Calculated properties

Q: What does vdW-DF2 give for SiI₃ (disilicon hexaiodide) in R3̄?
A: The cell volume V (hexagonal axes, Z = 6) is 1046 Å³.

Task: estimate the PBEsol result for RbLaO2 in R3m.
Answer: unit cell volume (hexagonal axes, 12 atoms) 232.9 Å³ and volume per atom 19.41 Å³